{"compound": "Sr₅Cr₂N₇", "space_group": "P1̄", "method": "r²SCAN", "formation energy relative to the convex hull [meV/atom]": 0.0, "atomisation energy per atom [eV/atom]": 4.63, "ρ [g/cc]": 4.68}